## Tl2BiAuCl6 (space group P1)
r2SCAN+rVV10 shifted to the HSE06 gap results
refractive index extrapolated to infinite wavelength: 2.12
electronic contribution to the dielectric constant: 4.50
n at 589 nm: 2.21
Δn (long-wavelength limit): 0.091
birefringence Δn at 589 nm: 0.098
Abbe no.: 17

## CS2 (space group P42/mnm), biaxially strained by +1.5% in the (001) plane
vdW-DF results
lowest optical-branch frequency at the BZ center (negative for an imaginary mode): 64.27 cm⁻¹

## Sc2SeTe2 (space group R-3m)
optPBE-vdW results
volume: 28.4 Å3/atom

## Hf3CoTe (space group P21/m)
r2SCAN results
Bader volume averaged over Hf sites: 17.2 Å3
Bader volume averaged over Co sites: 17.9 Å3
Bader volume averaged over Te sites: 31.3 Å3

## Sc2GeSe (space group Pmmn)
r2SCAN results
CIELAB lightness: 71
CIELAB a* (+ red, − green): 0.00
colour coordinate b*: 0.00
C*: 0.00

## (40-1)-oriented monoclinic TaTe2 surface (space group C2/m), terminated by Te over Te, TaTe and Ta
r2SCAN+rVV10 results
Te surface-atom displacement along the outward normal, referenced to the slab center: -0.38 Å

## YCuSnS3 (space group Cmcm)
r2SCAN results
hole effective mass along the b axis: 0.59 m_0
hole effective mass along [100]: 0.93 m_0
hole effective mass along the c axis: 2.9 m_0

## TiAlTa2O8 (space group I-4), on the lattice of YAlTa2O8
HSE06 results
magnetic moment: 0.08 μB/atom

## Y2MgHfN (space group P4/mmm)
r2SCAN results
n(Y 4d) per atom summed over filled states: 2.2
centre of gravity of the occupied Y 4d states with respect to the Fermi energy: -1.59 eV
n(Hf 5d) per atom summed over filled states: 2.8
centre of gravity of the occupied Hf 5d states with respect to the Fermi energy: -1.85 eV
n(N 2p) per atom summed over filled states: 4.1
centre of gravity of the occupied N 2p states with respect to the Fermi energy: -4.24 eV

## ScNiIn2 (space group I4/mmm)
r2SCAN results
magnitude of C_Q(Ni): 0.866 MHz
frequency of the uppermost Ni NQR line: 0.433 MHz

## Ga2AlBP4 (space group R3m), -2.25% biaxial strain in the (11-20) plane
PET-OMat-S (machine-learned potential) results
volume: 17.9 Å3/atom

## CaMg2As2 (space group P-3m1)
r2SCAN with spin–orbit coupling results
intrinsic thermopower at 900 K: -296 μV/K